DFT-r2SCAN predicts that Y₄FeSb (space group C2/c, no. 15) has a density of states at the Fermi energy including spin-orbit interaction of 0.51 per eV per atom.